Meep, on r2SCAN predicts that PdAg3 (I4/mmm) has a polarization contrast ratio of the wire grid at a wavelength of 365 nm of 18.6 dB and a wire-grid pass-axis transmission (365 nm) of 63 %.